HfMo3Mn3 [P-6m2] by r2SCAN+rVV10 -> conventional cell volume (Z = 1) 105.0 Å³, volume per atom 15.00 Å³
CuPt-ordered Ga2PAs [R3m] by GFN1-xTB (tight binding) -> conventional cell volume (hexagonal axes) 277.9 Å³, number of formula units Z 3